Fe2 Se4 Zn1 (space group C2/m, monoclinic) | PET-OMat-S (machine-learned potential) (remark: doubtful: it relaxed to a cell whose proportions differ from the given one's by over 8%) | cell volume (Z = 2) 258.7 Å³
MoSi2-type Au2Al (space group I4/mmm, tetragonal) | WC | cell volume V 97.54 Å³ | number of formula units Z 2 | volume per atom 16.26 Å³
YTaO4 (space group Cmmm) | SevenNet-l3i5 (machine-learned potential) | unit cell volume 163.9 Å³ | number of formula units Z 2 | volume per atom 13.66 Å³
Ag1 Cl5 Li4 (space group R3m, rhombohedral) | r²SCAN+D4 | volume of the unit cell (hexagonal axes) 638.0 Å³ | number of formula units Z 3
Al5 Ga1 N6 (space group R3, rhombohedral) | SevenNet-l3i5+D3(BJ) (machine-learned potential) | unit cell volume (hexagonal axes, Z = 3) 380.8 Å³
Ba2AgSb (space group Fm-3m) | r²SCAN+rVV10 | cell volume (16 atoms) 563.4 Å³
Mg5 Se4 Te1 (space group I4/m, tetragonal) | PBEsol | volume of the unit cell 426.7 Å³ | number of formula units Z 2
Cs3 F1 H2 (space group P4/mmm, tetragonal) | r²SCAN+rVV10 | volume of the conventional unit cell (Z = 1) 151.3 Å³